{"formula": "In3HfY2", "sg": "P4/mmm, #123", "xc": "DFT-PBEsol", "frequency of the lowest Γ-point optical mode (negative values denote imaginary frequencies) [cm⁻¹]": 62.61, "300 K lattice-scattering resistivity in the basal plane [μΩ cm]": 24.12, "c-axis electron-phonon resistivity at 300 K [μΩ cm]": 63.48, "λe-ph": 0.358, "electron mean free path at 300 K [nm]": 5.939}
{"formula": "Ca3Sb2S4Te2", "sg": "R-3m, #166", "xc": "r²SCAN+rVV10", "frequency of the lowest Γ-point optical mode (negative values denote imaginary frequencies) [cm⁻¹]": 25.01}
{"formula": "MoSi2C3", "sg": "P3m1, #156", "xc": "DFT-r2SCAN", "frequency of the lowest Γ-point optical mode (negative values denote imaginary frequencies) [cm⁻¹]": 131.4}
{"formula": "PtPd6Ag", "sg": "Fm-3m", "xc": "DFT-PBEsol", "frequency of the lowest Γ-point optical mode (negative values denote imaginary frequencies) [cm⁻¹]": 94.29, "λe-ph": 0.284, "electron mean free path at 300 K [nm]": 7.524}
{"formula": "AgPdLu2", "sg": "P4/mmm, #123", "case": "uniaxial strain ε = +1% along [110]", "xc": "DFT-PBEsol", "frequency of the lowest Γ-point optical mode (negative values denote imaginary frequencies) [cm⁻¹]": 67.51}
{"formula": "tetradymite-type Bi2Se2Te", "case": "+1.2% shear deformation between [1-100] and [11-20]", "xc": "GFN1-xTB (tight binding)", "frequency of the lowest Γ-point optical mode (negative values denote imaginary frequencies) [cm⁻¹]": 50.84}
{"formula": "CsCuS", "sg": "Cmcm", "case": "+1.2% uniaxial strain along [010]", "xc": "DFT-PBEsol", "frequency of the lowest Γ-point optical mode (negative values denote imaginary frequencies) [cm⁻¹]": 34.17, "one-third of the trace of the high-frequency dielectric tensor": 4.396, "long-wavelength index of refraction (isotropic average)": 2.097}
{"formula": "Cd2MgBeTe4", "sg": "P-42m, #111", "case": "ε_biax = +1.6% in the (001) plane, all other strains zero", "xc": "DFT-r2SCAN", "frequency of the lowest Γ-point optical mode (negative values denote imaginary frequencies) [cm⁻¹]": 41.34, "one-third of the trace of the high-frequency dielectric tensor": 6.718, "long-wavelength index of refraction (isotropic average)": 2.592}
{"formula": "monoclinic Y2O3", "sg": "C2/m", "case": "+2.25% uniaxial strain along [100]", "xc": "DFT-HSE06", "frequency of the lowest Γ-point optical mode (negative values denote imaginary frequencies) [cm⁻¹]": 93.21}
{"formula": "BaCa2P2", "sg": "P-3m1", "xc": "DFT-PBEsol", "frequency of the lowest Γ-point optical mode (negative values denote imaginary frequencies) [cm⁻¹]": 83.47, "one-third of the trace of the high-frequency dielectric tensor": 7.052, "long-wavelength index of refraction (isotropic average)": 2.655}
{"formula": "ordered MgSnP1.5As0.5", "sg": "C2, #5", "case": "+1.5% (001) biaxial strain", "xc": "HISS", "frequency of the lowest Γ-point optical mode (negative values denote imaginary frequencies) [cm⁻¹]": 90.82}
{"formula": "Na5Ga2", "sg": "R-3m", "xc": "SevenNet-0 (machine-learned potential)", "frequency of the lowest Γ-point optical mode (negative values denote imaginary frequencies) [cm⁻¹]": 42.14}
{"formula": "NbZr3Hf2N6", "sg": "P-62m, #189", "xc": "DFT-PBEsol", "frequency of the lowest Γ-point optical mode (negative values denote imaginary frequencies) [cm⁻¹]": 154.7, "300 K lattice-scattering resistivity in the basal plane [μΩ cm]": 40.24, "c-axis electron-phonon resistivity at 300 K [μΩ cm]": 8.501, "λe-ph": 0.391, "electron mean free path at 300 K [nm]": 7.420}
{"formula": "Y2S2Se", "sg": "Immm, #71", "case": "+6.75% shear deformation between [010] and [100]", "xc": "DFT-PBEsol", "frequency of the lowest Γ-point optical mode (negative values denote imaginary frequencies) [cm⁻¹]": 57.58}
{"formula": "ordered HgS0.25Se0.5Te0.25", "sg": "Cmmm, #65", "case": "lattice parameters set to Eu4SSe2Te values", "xc": "DFT-PBEsol", "frequency of the lowest Γ-point optical mode (negative values denote imaginary frequencies) [cm⁻¹]": -122.6}
{"formula": "Al6Ir2CoTi3", "sg": "Cmmm, #65", "xc": "DFT-PBEsol", "frequency of the lowest Γ-point optical mode (negative values denote imaginary frequencies) [cm⁻¹]": 101.1}